DFT results

According to PET-MAD-S 1.6 (machine-learned potential), P substituting for S (site 4 of 5) in Hf2TaS5Te (P3m1) (1 in 20) (remark: doubtful: it includes the strain energy of another functional's geometry) has a substitution energy of 2.52 eV.
At the r²SCAN level, B20 FeGe (P213) shows a rms displacement along one axis at 298 K (Fe) of 0.077 Å and a rms displacement along one axis at 298 K (Ge) of 0.077 Å.
At the r²SCAN level, monoclinic BaAlBO4 (Cm) shows a nearest neighbours (B–O) of 1.47 Å, a nearest neighbours (Al–O) of 1.74 Å and a nearest neighbours (Ba–O) of 2.66 Å.
According to r²SCAN, orthorhombic LuPdGa (Pnma) has an interband ε2 (0.5 eV) of 85, an interband ε2 (0.75 eV) of 55, an interband ε2 (1 eV) of 30, an interband ε2 (1.25 eV) of 21, an interband ε2 (1.5 eV) of 19 and an interband ε2 (2 eV) of 15.